## BaFeRhP2 (space group I-4m2)
HSE results
unit cell volume: 185.9 Å³
number of atoms in the cell: 10

## InGa3PAs3 (space group Amm2)
HSE results
unit cell volume: 378.1 Å³
number of formula units Z: 2

## HfZr2S6 (space group P-3m1)
GGA-PBEsol results
unit cell volume (9 atoms): 165.2 Å³
volume per atom: 18.36 Å³

## IrRh2Zn (space group Cmmm)
r²SCAN results
unit cell volume: 110.0 Å³
number of atoms in the cell: 8

## Sr3Ru2MnO9 (space group P63mc)
PBE+U results
unit cell volume (30 atoms): 390.0 Å³
volume per atom: 13.00 Å³

## SrTiF6 (space group Fm-3m)
r²SCAN0 results
unit cell volume (32 atoms): 620.8 Å³

## Ti36SnSi17N18 (space group P-6m2)
GGA-PBEsol results
unit cell volume: 872.6 Å³
number of atoms in the cell: 72

## CoNi12Ag3 (space group P4/mmm)
GGA-PBEsol results
unit cell volume: 184.5 Å³
number of atoms in the cell: 16

## triberyllium dinitride (Be3N2) (space group P63/mmc)
PET-OMAD-S+D3(BJ) (machine-learned potential) results
unit cell volume: 66.29 Å³
number of formula units Z: 2
volume per atom: 6.629 Å³

## cubic perovskite barium metastannate
r²SCAN results
unit cell volume (Z = 1): 70.50 Å³

## CdInAlO4 (space group Cmcm)
r²SCAN results
unit cell volume (Z = 4): 346.4 Å³
volume per atom: 12.37 Å³

## Sc6YBiO12 (space group R-3)
MACE-MPA-0 (machine-learned potential) results
unit cell volume (hexagonal axes, Z = 3): 800.7 Å³

## La3ZnN (space group R-3c)
GGA-PBEsol results
unit cell volume (hexagonal axes): 741.4 Å³
number of formula units Z: 6

## GaNi2Al (space group Fm-3m)
MS2 results
unit cell volume: 188.9 Å³
number of formula units Z: 4

## Li2PbSn (space group F-43m)
HSE results
unit cell volume (Z = 4): 386.7 Å³
volume per atom: 24.17 Å³

## HgF2·H2O (space group P-1)
r²SCAN+rVV10 results
unit cell volume (12 atoms): 122.4 Å³

## CaPtSn2 (space group Cmcm)
r²SCAN results
unit cell volume: 370.1 Å³
number of formula units Z: 4

## Sr3GeN (space group Pm-3m)
r²SCAN+rVV10 results
unit cell volume: 134.9 Å³
number of atoms in the cell: 5
volume per atom: 26.98 Å³

## Sr4Ti4O11 (space group Amm2)
r²SCAN results
unit cell volume: 479.6 Å³
number of atoms in the cell: 38
volume per atom: 12.62 Å³

## GeCl2F3I (space group Cmce)
r²SCAN+rVV10 results
unit cell volume: 1250 Å³
number of atoms in the cell: 56
volume per atom: 22.32 Å³

## RbTlSe (space group R3m)
r²SCAN results
unit cell volume (hexagonal axes, 9 atoms): 339.0 Å³

## ThNi4Al8 (space group I4/mmm)
GGA-PBEsol results
unit cell volume: 377.1 Å³
number of formula units Z: 2

## cobalt gallate (CoGa2O4) (space group Imma)
optB86b-vdW results
unit cell volume (Z = 4): 289.8 Å³

## CuBiO2 (space group Immm)
r²SCAN+rVV10 results
unit cell volume (Z = 4): 259.5 Å³
volume per atom: 16.22 Å³